First-principles data

| Compound | Symmetry | Functional | Mean atomic volume [Å³/atom] |
|---|---|---|---|
| Ag2PbAuCl6 | P-1, triclinic | r2SCAN+rVV10 | 26.1 |